First-principles data

CsPtSn2 (space group Cmcm) was studied in r2SCAN, where its real permittivity ε′ at 633 nm equals 0.26 and its imaginary part of the dielectric function at 633 nm equals 14.
Within r2SCAN, Pt9TiY2 (space group P4/mmm) is found to have a real permittivity ε′ at 633 nm of 14 and an imaginary part of the dielectric function at 633 nm of 34.
Ca2RhRu3Si4 (space group P-4m2) was studied in r2SCAN, where its real permittivity ε′ at 633 nm equals 2.2 and its imaginary part of the dielectric function at 633 nm equals 16.
Ag5La4Pd2 (space group P2/m) was studied in r2SCAN, where its real permittivity ε′ at 633 nm equals -5.5 and its imaginary part of the dielectric function at 633 nm equals 12.
AuTe2Y (space group Amm2) was studied in r2SCAN+rVV10, where its real permittivity ε′ at 633 nm equals 4.6 and its imaginary part of the dielectric function at 633 nm equals 11.
Within r2SCAN, MnRuTa2 (space group P4/mmm) is found to have a real permittivity ε′ at 633 nm of 18 and an imaginary part of the dielectric function at 633 nm of 27.
Within r2SCAN, CuNNb3 (space group Cmcm) is found to have a real permittivity ε′ at 633 nm of 2.0 and an imaginary part of the dielectric function at 633 nm of 27.
Within r2SCAN, HfInRu2 (space group Fm-3m) is found to have a real permittivity ε′ at 633 nm of 8.3 and an imaginary part of the dielectric function at 633 nm of 25.
BaCaNiSr2 (space group P4/mmm) was studied in r2SCAN, where its real permittivity ε′ at 633 nm equals -3.3 and its imaginary part of the dielectric function at 633 nm equals 9.2.
Sr4Ca4Mg (space group I4/mmm) was studied in r2SCAN, where its real permittivity ε′ at 633 nm equals -9.3 and its imaginary part of the dielectric function at 633 nm equals 5.1.
Al2BPt6 (space group Fm-3m) was studied in r2SCAN, where its real permittivity ε′ at 633 nm equals 8.8 and its imaginary part of the dielectric function at 633 nm equals 39.